Al3CHf6N2 [C2/m, #12] by r2SCAN meta-GGA → volume of the unit cell 382.2 Å³, number of atoms in the cell 24
Ag2BGaO4 [I-4, #82] by MACE-MPA-0 (machine-learned potential) → volume of the unit cell (Z = 2) 187.3 Å³, volume per atom 11.71 Å³
intermetallic RhMoAl2 [P4/mmm, #123] by DFT (PBE) → volume of the unit cell (4 atoms) 57.73 Å³, volume per atom 14.43 Å³
intermetallic Hf3Zr2Co2 [C2/m, #12] by DFT (PBEsol) → volume of the unit cell 256.5 Å³, number of formula units Z 2